Calculated properties

Crystal & Symmetry & Functional & Remark & Result \\
\hline
Au2Al & Fm-3m & rSCAN & - & conventional cell volume (12 atoms) 220.7 Å³ \\
ZrRuAu2 & P4/mmm & PET-OMat-S (machine-learned potential) & - & cell volume V (Z = 1) 68.69 Å³ \\
Bi4In9Ga3S24 & Pm & r²SCAN+rVV10 & - & volume of the conventional unit cell 941.2 Å³; number of atoms in the cell 40 \\
CuAg2Zn6 & Cmmm & r²SCAN & - & conventional cell volume 269.6 Å³; number of formula units Z 2; volume per atom 14.98 Å³ \\
Ba4Ag2AsP & P2/m & r²SCAN & - & cell volume 315.5 Å³; number of formula units Z 1 \\
KCo2O3 & Cm & r²SCAN+U+rVV10 & - & unit-cell volume 330.7 Å³; number of formula units Z 4; volume per atom 13.78 Å³ \\
CoPdGe & P4/nmm & GGA-PBEsol & - & conventional cell volume (Z = 2) 79.72 Å³ \\
PaNi5H & F-43m & r²SCAN & - & volume of the unit cell 326.2 Å³; number of formula units Z 4 \\
Hf2MnFe3 & R-3m & r²SCAN & doubtful & unit cell volume (hexagonal axes, Z = 3) 263.3 Å³; volume per atom 14.63 Å³ \\
Cu8SiGe3 & I4mm & r²SCAN & - & cell volume V 320.4 Å³; number of atoms in the cell 24 \\
Mg7Se5Te2 & R3m & r²SCAN & - & unit cell volume (hexagonal axes) 1183 Å³; number of atoms in the cell 42; volume per atom 28.16 Å³ \\
MgSc2Ga & P4/mmm & PET-OMat-S (machine-learned potential) & doubtful: it relaxed to a cell whose proportions differ from the given one's by over 8% & volume of the conventional unit cell (4 atoms) 82.30 Å³ \\
CrOCl & Pmmn & DFT-LDA & - & unit cell volume (6 atoms) 87.78 Å³; volume per atom 14.63 Å³ \\
Pb3ZnSeTe3 & R3m & AM05 & - & volume of the unit cell (hexagonal axes, Z = 3) 926.0 Å³ \\
delta-AuSn & - & GGA-PBE & - & cell volume (Z = 2) 95.56 Å³ \\
Bi2O2BrI & P4mm & rev-vdW-DF2 & - & volume of the conventional unit cell (6 atoms) 138.0 Å³ \\